Computed values

According to r2SCAN+rVV10, C8H14O2N2 (P-1) has an effective electron mass at 9° to the [110] direction of 2.6 m0, an electron effective mass in a direction tilted 15 degrees from the c axis of 9.7 m0 and an effective electron mass at 19° to the [1−10] direction of 19 m0.